First-principles data

Crystal  Space group  System  Theory  Result  experiment
CrMnN₂  P6₃/mmc  -  DFT (r2SCAN)  reflectivity at 450 nm 44 %; reflectivity at 550 nm 43 %; reflectivity at 633 nm 44 %; reflectivity at 650 nm 45 %  -
ScV2B6  P6/mmm  P6/mmm order with 50% unlike pairs  optB88-vdW  mean density of states in a window of roughly ±0.4 eV centred on EF 0.327 states/eV per atom  -
Y₂SrGe₂  P4/mbm  -  DFT (r2SCAN)  electronic density of states at the Fermi level N(EF) 0.34 per eV per atom  -
Mn₃Pb₂O₈  C2/m  -  a learned potential, on slabs that it relaxed and DFT didn't  average surface energy of the equilibrium crystal shape from slabs relaxed with a machine-learned potential rather than DFT 0.52 J/m^2; relative area of the predominant {hkl} family on the equilibrium crystal shape (ECS), from MLIP-optimized slabs without DFT reoptimization 60 %; flatness of the Wulff polyhedron based on surface slabs relaxed only with a machine-learned force field 3.45; Wulff shape elongation (MLIP-relaxed slabs, no DFT relaxation) 1.07; Wulff shape sphericity (MLIP-relaxed slabs, no DFT relaxation) 0.71  -
Ti₈BaS₁₆  P-3m1  -  r2SCAN+rVV10  avg. Bader charge (Ba) 1.58 e; avg. Bader charge (Ti) 1.83 e; avg. Bader charge (S) -1.01 e  -
CaAsP  C2  -  r2SCAN shifted to the HSE06 gap  computed energy difference ΔE (absorption onset minus band gap) 0.26 eV; E_onset (direct absorption, α = 10/μm) 1.78 eV; linear absorption coefficient (direct transitions, 589 nm) 15 per μm; photovoltaic efficiency limit of a 0.5 μm film from direct optical transitions 23.9 %  -
α-cristobalite germanium oxide  P4₁2₁2  -  DFT (r2SCAN)  computed minimum direct band gap 4.20 eV  GeO2 (rutile, P42/mnm): band gap = 4.68 eV
Ca8CuZn2  C2/m  -  DFT (r2SCAN)  formation enthalpy -0.06 eV atom⁻¹  -
Y12Co6Te  Im-3  -  DFT (r2SCAN)  total DOS at the Fermi energy calculated with SOC 0.59 per eV per atom  -
Tl-1201 (CuSr₂TlO₅)  -  (111) slab  DFT (r2SCAN)  WF 4.20 eV  -
HfSiO₄ (110) (I4₁/amd) grown on BaS (100) (Fm-3m)  -  -  r2SCAN+rVV10  work of separation 0.375 J/m^2; shortest nearest-neighbour distance across the interface 2.84 Å; interface dipole Δ 0.369 eV  -
ZnC₄N₆ (zinc dicyanamide)  Pnma  Zn 2p3/2 core-level photoemission  hybrid DFT (HSE06)  binding energy below the valence band edge 1017.00 eV  -